DFT results

formula; space group; theory; result
AgIrTi4; No. 123; PBEsol+DMFT; Sommerfeld coefficient 8.838 mJ/(mol K²)
Cu2Mg2La; No. 12; DFT (r2SCAN); "E_above_hull 13 meV/atom; energy of cohesion 3.18 eV atom⁻¹; electronic density of states at the Fermi level N(E_F) 0.49 per eV per atom; Sommerfeld parameter γ from the bare DOS at E_F 5.70 mJ/(mol K²); ρ 4.80 g/cm3"
Zr3B4Se; No. 187; a learned potential, harmonic, at constant volume, without any electrons' part, on a structure that the potential relaxed and DFT didn't; harmonic heat capacity at 298 K by a learned potential 145.6 J/(mol K)
PdRh4La2Ge3; No. 115; DFT (r2SCAN); "E_above_hull 66 meV/atom; energy of cohesion 5.39 eV atom⁻¹; electronic density of states at the Fermi level N(E_F) 0.45 per eV per atom; Sommerfeld parameter γ from the bare DOS at E_F 10.5 mJ/(mol K²); ρ 9.03 g/cm3"
Ga2AgPd3; No. 123; DFT (r2SCAN); "E_above_hull 49 meV/atom; energy of cohesion 3.97 eV atom⁻¹; electronic density of states at the Fermi level N(E_F) 0.29 per eV per atom; Sommerfeld parameter γ from the bare DOS at E_F 4.14 mJ/(mol K²); ρ 10.46 g/cm3"
Co2YMg2; No. 139; PBEsol+DMFT; Sommerfeld coefficient 54.35 mJ/(mol K²)
Co2FeB; No. 62; DFT (r2SCAN); "isochoric molar heat capacity at 50 K 10.4 J/(mol K); isochoric molar heat capacity at 100 K 38.0 J/(mol K); isochoric molar heat capacity at 200 K 69.6 J/(mol K); isochoric molar heat capacity at 298 K 82.8 J/(mol K); isochoric molar heat capacity at 600 K 94.8 J/(mol K); isochoric molar heat capacity at 1000 K 98.0 J/(mol K)"
AuNb4C2O; No. 187; DFT (r2SCAN); "E_above_hull 87 meV/atom; energy of cohesion 6.79 eV atom⁻¹; electronic density of states at the Fermi level N(E_F) 0.38 per eV per atom; Sommerfeld parameter γ from the bare DOS at E_F 7.20 mJ/(mol K²); ρ 9.53 g/cm3; spin-orbit-corrected formation energy per atom -0.895 eV atom⁻¹"